First-principles data

| Crystal | Symmetry | Case | Method | Remark | Result |
|---|---|---|---|---|---|
| CrBO4 | I-4, tetragonal | - | DFT-PBEsol | - | reflectivity R(λ = 589 nm) 15.45 %; index of refraction n for 589 nm light 2.200; imaginary refractive index (589 nm) 0.411; index of refraction n for 193 nm light 1.138; imaginary refractive index (193 nm) 0.941 |
| Bi5Ba8Sb | I-4, tetragonal | - | r2SCAN+rVV10 | - | Ba-5d N(E_F) per eV per Ba atom 0.39; Bi-6s N(E_F) per eV per Bi atom 0.009; Bi-6p N(E_F) per eV per Bi atom 1.92; Sb-5s N(E_F) per eV per Sb atom 0.011; Sb-5p N(E_F) per eV per Sb atom 1.32 |
| Na2Ta2(P2O7)3 | P63/m | - | DFT-r2SCAN | - | effective mass of electrons 2.10 m0 |
| Y5CoRh4 | P4/mmm | - | DFT-r2SCAN | - | imaginary part of the interband dielectric function at 3 eV 10; imaginary part of the interband dielectric function at 5 eV 9.0 |
| DyNaSe2 | R-3m, rhombohedral | - | r2SCAN+rVV10 and r2SCAN | - | Frohlich constant for electrons 1.73; electron-polaron binding energy E_b 47 meV; electron polaron effective mass 0.69 m0; hole Fröhlich coupling constant 1.93; binding energy of the hole polaron 53 meV; hole polaron effective mass 1.1 m0 |
| CoLa3O | Pnma, orthorhombic | - | DFT-r2SCAN | - | density ρ 7.09 g/cm³; atomisation energy per atom 5.10 eV atom⁻¹; D(E_F) 0.494 per eV per atom |
| Mn2TlCsBr6 | C2/c, monoclinic | - | r2SCAN+U+rVV10 | - | antiferromagnetic-to-paramagnetic transition temperature 8.0 K; mean-field transition temperature T_MF 49 K; Weiss temperature -52 K |
| CaTi2O5 | Pbam | interstitial O | r2SCAN with HSE06 band edges | further charges may be stable | zero-phonon line energy E_ZPL for capture of an electron by the defect with charge -1 2.16 eV; E_rel (e⁻ capture at q = -1) 1.43 eV; ⟨ħω⟩ (e⁻ capture, initial q = -1) 61 meV; lower bound on the electron–phonon coupling strength (Huang–Rhys S) for electron capture at defect charge -1 23.5; classical barrier for electron capture by multiphonon emission at a center of charge -1 0.09 eV |
| LaPbCsF6 | Imm2, orthorhombic | - | DFT-r2SCAN | - | rigidity modulus 11 GPa; Young's modulus 31 GPa |
| WBa3O6 | R-3, rhombohedral | free holes | HSE06+SOC | The holes are so heavy that they may hop rather than move in bands, which the calculation assumes | (S²σ/τ)_max at T = 300 K 9.0 ×10¹⁰ W/(m K² s); (S²σ/τ)_max at T = 600 K 13 ×10¹⁰ W/(m K² s); (S²σ/τ)_max at T = 900 K 15 ×10¹⁰ W/(m K² s) |
| Sn2VTiO8 | Immm, orthorhombic | - | DFT (LDA) | doubtful: it includes the strain energy of another functional's geometry | formation energy -2.40 eV atom⁻¹ |
| beta-NiB4O7 | - | at 600 K | r2SCAN+U | - | median mean free path of heat-carrying phonons 42 nm; median group velocity of heat-carrying phonons 5.4 km s⁻¹; κ-weighted median phonon relaxation time 7.0 ps |
| Ba3AsS | P21/m | - | r2SCAN+rVV10 | - | principal EFG component V_zz at the As site -5.52 ×10²¹ V/m²; As-site field-gradient asymmetry parameter 0.23; magnitude of the As quadrupole coupling constant 41.5 MHz; highest As NQR frequency 20.9 MHz; principal EFG component V_zz at the S site -0.26 ×10²¹ V/m²; S-site field-gradient asymmetry parameter 0.33 |
| AuPdTi2La | I4mm, tetragonal | - | DFT (LDA) | - | formation energy -0.38 eV atom⁻¹ |
| Fe2TiB4 | Immm, orthorhombic | - | r2SCAN+SOC | - | local orbital moment on Ti for spin quantisation along the a axis 0.006 μ_B |
| CaMnO3(001) grown on AlP(110) | - | - | r2SCAN+rVV10 with HSE06 band edges | - | valence band lineup (CaMnO3 measured from AlP) -1.62 eV; conduction band lineup (CaMnO3 measured from AlP) -1.98 eV |